Calculated properties

compound, space group, system, theory, remark, result
WMo4S4Se6, "Cm, no. 8", -, rVV10, -, bulk modulus 51 GPa
La2Ag6Zn intermetallic, "P-3m1, no. 164", -, r²SCAN, -, field gradient Vzz (La) -1.21 ×10²¹ V/m²; field gradient's asymmetry (La) 0.00; quadrupole coupling size (La) 6.00 MHz; highest NQR line (La) 1.29 MHz; field gradient Vzz (Ag) 5.31 ×10²¹ V/m²; field gradient's asymmetry (Ag) 0.50
YCo2NiB, P4/mmm, -, r²SCAN, -, reflectance (450 nm) 45 %; reflectance (550 nm) 49 %; reflectance (633 nm) 51 %; reflectance (650 nm) 54 %
potassium manganese iodide KMnI3, "Pnma, no. 62", -, HSE06, -, largest atomic moment 4.60 μB; magnetisation 0.00 T; lead of parallel spins over the best other order -3 meV per magnetic atom
Sc6NiGe2, P-62m, -, r²SCAN, -, shear modulus 36.4 GPa; Young's modulus 95.5 GPa; Poisson ratio 0.31; density 4.35 g/cm³; hydrostatic bulk modulus 83.2 GPa; universal anisotropy index 2.0
V4As3 on Ge(110), -, -, r²SCAN, -, interface energy 0.93 J/m²
SrGaO(BO3), "Pccn, no. 56", -, r²SCAN, -, strongest infrared line 1209 cm-1; strongest infrared line's intensity 1142 km/mol; total infrared intensity 4564 km/mol; highest polar longitudinal frequency 1372 cm-1
OsSbSe, "P2_1/c, no. 14", "Br_Se center, at the defect's most favorable μ limit", r2SCAN with HSE06 band edges, further charges may be stable, formation energy with Fermi level in mid gap 2.09 eV
BeCN2, I-4m2, (100) surface, r²SCAN, -, surface ionization energy 6.32 eV
Hf3ZrCo4 intermetallic, "R-3m, no. 166", -, r²SCAN, -, unscreened plasma energy of free electrons 4.42 eV; lowest plasmon 17.86 eV; sunlight absorbed by an opaque piece 50 %; daylight through a 10 nm film 28 %; width of hyperbolic range 0.00 eV; mean interband ε2 from 800 to 2500 nm 18
PdTeO4, P21/c, -, r²SCAN, -, energy above hull 68 meV/atom; cohesive energy 3.70 eV/atom; density 6.82 g/cm³; formation energy with spin-orbit coupling -0.737 eV/atom
potassium cobalt formate, "C2/c, no. 15", -, r2SCAN+U, -, highest phonon frequency 2961 cm-1; mean phonon frequency 764 cm-1; Debye temperature of the mean phonon frequency 1465 K; widest phonon gap 1245 cm-1; zero point energy 142.0 meV/atom; isochoric specific heat at 298 K 0.861 J/(g K)